Computed values

Task: estimate the r2SCAN+U result for MnSiO3 (space group Pbcn).
Answer: vibrational contribution to the free energy at 50 K 84 meV per atom, vibrational contribution to the free energy at 100 K 82 meV per atom, vibrational contribution to the free energy at 200 K 74 meV per atom, vibrational contribution to the free energy at 298 K 60 meV per atom, vibrational contribution to the free energy at 600 K -18 meV per atom and vibrational contribution to the free energy at 1000 K -173 meV per atom